DFT results

hexagonal PdTe (10-11) deposited on fcc Cu (111), coincidence cell 2 was studied in r2SCAN+rVV10, where its work of separation equals 1.85 J/m², its shortest film–substrate distance equals 2.48 Å and its contact potential Vc equals -0.162 eV. P63/mmc Pt2B(0001) on P63/mmc Co(0001) was studied in r2SCAN+rVV10, where its work of separation equals 3.90 J/m², its shortest film–substrate distance equals 2.50 Å and its contact potential Vc equals 0.311 eV. Sb (0001) in contact with corundum-type In2O3 (11−20) was studied in r2SCAN+rVV10 (remark: this method failed a lab check: a work of adhesion's change between two substrates), where its work of separation equals 0.54 J/m² and its work of adhesion (limited to the metal's work of cohesion) equals 0.54 J/m². tetragonal PdHg (110) deposited on tetragonal CuInSe2 (110) was studied in r2SCAN+rVV10 (remark: this method failed a lab check: work of separation), where its work of separation equals 0.89 J/m². Within r2SCAN+rVV10, Cmmm BiTi8O7(010) on Im-3m Mo(100), fit 2 is found to have a work of separation of 3.91 J/m², a shortest film–substrate distance of 2.16 Å and a contact potential Vc of -0.742 eV. Within r2SCAN+rVV10, Pd(001) on BaWO4(001) (scheelite structure) (remark: this method failed a lab check: a work of adhesion's change between two substrates) is found to have a work of separation of 0.79 J/m², a work of adhesion (limited to the metal's work of cohesion) of 0.79 J/m² and a Young contact angle θY of 129 degrees. cubic Ca3BiN (110) deposited on orthorhombic BaB2Se6 (001) was studied in r2SCAN+rVV10, where its work of separation equals 0.801 J/m², its shortest film–substrate distance equals 2.70 Å and its potential step due to the interface dipole equals -2.88 eV. loellingite FeAs2 (001) deposited on trigonal Mg3Nb6O11 (0001) was studied in r2SCAN+rVV10, where its work of separation equals 1.42 J/m², its shortest film–substrate distance equals 2.01 Å and its potential step due to the interface dipole equals 1.16 eV. Within r2SCAN+rVV10, cubic CeO2 (111) deposited on rhombohedral YOF (0001) is found to have a work of separation of 1.45 J/m², a shortest film–substrate distance of 2.40 Å and a potential step due to the interface dipole of -0.63 eV. Within r2SCAN+rVV10, WC-type ZrTe (10-11) deposited on AlB2-type YSi2 (11-20) is found to have a work of separation of 1.83 J/m², a shortest film–substrate distance of 2.63 Å and a contact potential Vc of -0.542 eV. Within r2SCAN+rVV10, R-3c Fe2O3(01-12) on P63/mmc MoS2(0001) is found to have a work of separation of 0.465 J/m², a shortest film–substrate distance of 2.89 Å and a potential step due to the interface dipole of 0.277 eV. P42/mnm MoO2(001) on Pm-3m FeNi3(100) was studied in r2SCAN+rVV10, where its work of separation equals 2.84 J/m², its shortest film–substrate distance equals 1.88 Å and its contact potential Vc equals -0.49 eV.